{"formula": "orthorhombic CaNb2O4", "sg": "Pbcn", "xc": "r²SCAN", "unit-cell volume [Å³]": 352.2, "number of formula units Z": 4}
{"formula": "orthorhombic LiCuSi", "sg": "Pnma", "xc": "r²SCAN", "unit-cell volume (Z = 4) [Å³]": 168.2}
{"formula": "Cu", "xc": "GFN1-xTB (tight binding)", "unit-cell volume [Å³]": 55.96, "number of atoms in the cell": 4}
{"formula": "AgGa(SO4)2", "sg": "C2/m", "xc": "r²SCAN", "unit-cell volume [Å³]": 295.9, "number of atoms in the cell": 24}